Simulation summary

crystal  space group  system  functional  remark  result
SnGa2MgAs4  I-42m  C-for-As substitution  r2SCAN+rVV10 with HSE06 band edges  -  charge-state transition level (0/-1) referenced to the VBM 0.03 eV; charge-state transition level (0/-1) under the CBM 1.14 eV
AuKTe  P63/mmc  -  r2SCAN+rVV10  -  principal EFG component V_zz at the K site -0.27 ×10²¹ V/m²; quadrupole asymmetry parameter for potassium 0.00; unsigned quadrupole coupling constant (QCC) of K 0.393 MHz; highest nuclear quadrupole resonance frequency of potassium 0.196 MHz; principal EFG component V_zz at the Te site -40.6 ×10²¹ V/m²; quadrupole asymmetry parameter for tellurium 0.00
TcBa2S4  I4/mmm  -  TM  doubtful: it includes the strain energy of another functional's geometry  heat of formation -1.44 eV/atom
Ni8CrV  P4/m  -1.2% biaxial strain in the (001) plane  GGA-PBEsol  without LO-TO splitting  top zone-centre optical mode 290 cm^-1